DFT results

| formula | symmetry | method | remark | result |
|---|---|---|---|---|
| Co2 Ga4 Ni5 Sb4 | No. 12 | r²SCAN+rVV10 | - | unit cell volume (Z = 2) 462.6 Å³ |
| Mg1 Mo1 O6 Pt1 | No. 2 | DFT-r2SCAN | - | unit cell volume 195.5 Å³; number of formula units Z 2 |
| Sc2 Se1 Te2 | No. 15 | r²SCAN+rVV10 | - | unit cell volume 1120 Å³; number of formula units Z 8 |
| Sb2 Se1 Te2 | No. 10 | PET-OMAD-S+D3(BJ) (machine-learned potential) | - | unit cell volume (10 atoms) 279.7 Å³ |
| Bi1 Fe1 O4 | No. 30 | r²SCAN+U | - | unit cell volume 143.0 Å³; number of formula units Z 2 |
| Pt5CoSi2Ge | Pm | DFT-PBEsol | - | unit cell volume 126.6 Å³; number of formula units Z 1 |
| Si1 Ta1 V1 | No. 62 | DFT-PBEsol | - | unit cell volume 171.4 Å³; number of atoms in the cell 12; volume per atom 14.28 Å³ |
| Er4 Eu1 Rh6 Sn18 | No. 216 | PBE+U | - | unit cell volume (Z = 4) 2749 Å³ |
| Ba4 Nb3 O10 | No. 139 | DFT-r2SCAN | - | unit cell volume (34 atoms) 501.5 Å³ |
| Cr2 N1 Ni1 Pt1 | No. 123 | HISS | doubtful | unit cell volume 63.72 Å³; number of formula units Z 1; volume per atom 12.74 Å³ |
| NaSbS2 | C2/m | DFT-r2SCAN | - | unit cell volume (Z = 4) 377.0 Å³; volume per atom 23.56 Å³ |
| copper aluminum ditelluride | No. 160 | DFT-PBEsol | - | unit cell volume (hexagonal axes, Z = 3) 323.1 Å³; volume per atom 26.93 Å³ |